Computed values

DFT-r2SCAN gives Ni5Pd3 (P4/mmm) a density of 10.30 g/cm³, an energy above competing phases of 57 meV/atom, a cohesive energy of 4.40 eV/atom and a states at Fermi level of 1.28 per eV per atom.
DFT-r2SCAN gives MnPaSi₂ (Cmcm) a density of 8.35 g/cm³, an energy above competing phases of 11 meV/atom, a cohesive energy of 5.26 eV/atom and a states at Fermi level of 0.85 per eV per atom.
r2SCAN+rVV10 gives ScLiCl₄ (P2/m) a density of 2.39 g/cm³, an energy above competing phases of 17 meV/atom and a cohesive energy of 4.21 eV/atom.
r2SCAN+rVV10 predicts that BiCaO₂I (I4mm) has a density of 6.44 g/cm³, an energy above competing phases of 11 meV/atom and a cohesive energy of 4.42 eV/atom.
r2SCAN+rVV10 gives shandite-type Sn₂Ni₃S₂ (R3̄m) a density of 7.08 g/cm³, an energy above competing phases of 3 meV/atom, a cohesive energy of 4.39 eV/atom and a states at Fermi level of 0.40 per eV per atom. Experimentally, it has a density of 6.97 g/cm³ (rhombohedral, calculated from X-ray cell).
DFT-PBE predicts that silicon (Ibam) has a density of 2.55 g/cm³, an energy above competing phases of 203 meV/atom, a cohesive energy of 4.36 eV/atom and a states at Fermi level of 0.02 per eV per atom. Experimentally, Si (cubic, Fd-3m) has a density of 2.33 g/cm³ (298 K). Experimentally, Si (diamond, Fd-3m) has a cohesive energy of 4.64 eV per atom (0 K).
DFT-r2SCAN predicts that Rh₅Mn₂LiSb₂ (R3m) has a density of 9.78 g/cm³, a cohesive energy of 4.54 eV/atom and a states at Fermi level of 0.36 per eV per atom.
r2SCAN+rVV10 predicts that NiNa₂F₄ (I4/mmm) has a density of 3.43 g/cm³ and a cohesive energy of 4.17 eV/atom.
r2SCAN+rVV10 gives ZrSCl (Pmmn) a density of 3.93 g/cm³, an energy above competing phases of 7 meV/atom, a cohesive energy of 5.45 eV/atom and a states at Fermi level of 0.36 per eV per atom.
DFT-r2SCAN predicts that Os₄RuFe (P6̄m2) has a density of 18.63 g/cm³, an energy above competing phases of 63 meV/atom, a cohesive energy of 7.18 eV/atom and a states at Fermi level of 0.59 per eV per atom.
DFT-r2SCAN gives BiKCs₂F₆ (I4/m) a density of 4.76 g/cm³, an energy above competing phases of -18 meV/atom and a cohesive energy of 3.84 eV/atom.
DFT-r2SCAN predicts that Ti3Ta2N6 (I-4m2) has a density of 8.93 g/cm³, a cohesive energy of 6.93 eV/atom and a states at Fermi level of 0.21 per eV per atom.
rev-vdW-DF2 predicts that antimony telluroiodide (Pnma) has a density of 5.88 g/cm³ and an energy above competing phases of 11 meV/atom. In experiments on it, the density is 5.96 g/cm³ (298 K, X-ray).
DFT-r2SCAN gives Pt₂Hf (I4/mmm) a density of 18.33 g/cm³, an energy above competing phases of 66 meV/atom, a cohesive energy of 7.02 eV/atom and a states at Fermi level of 0.51 per eV per atom.
DFT-r2SCAN predicts that lanthanum oxide (P6₃/mmc) has a density of 6.43 g/cm³ and a cohesive energy of 6.85 eV/atom. Experimentally, La2O3 (P-3m1) has a density of 6.51 g/cm³ (approximate) and a cohesive energy of 7.052 eV per atom (heats of formation).
DFT-r2SCAN predicts that SnLuGe (Cmcm) has a density of 9.05 g/cm³, a cohesive energy of 4.38 eV/atom and a states at Fermi level of 0.372 per eV per atom.